First-principles data

Task: estimate the r2SCAN meta-GGA result for ScCo₂GaC in Cmcm, no. 63.
Answer: free-carrier plasma frequency 2.93 eV, Fermi-surface rms average of v_F 2.65 ×10⁵ m/s, resistivity–mean free path product (ρλ) 16.5 ×10⁻¹⁶ Ω m², ω_p,min 2.84 eV, largest principal plasma frequency 3.03 eV and best-axis ρλ 15.1 ×10⁻¹⁶ Ω m²

Q: What does r²SCAN+rVV10 give for TaPdSe₅ in Cmcm, no. 63?
A: The free-carrier plasma frequency is 3.35 eV, the Fermi-surface rms average of v_F is 6.91 ×10⁵ m/s, the resistivity–mean free path product (ρλ) is 31.7 ×10⁻¹⁶ Ω m², the ω_p,min is 0.56 eV, the largest principal plasma frequency is 4.61 eV and the best-axis ρλ is 18.1 ×10⁻¹⁶ Ω m².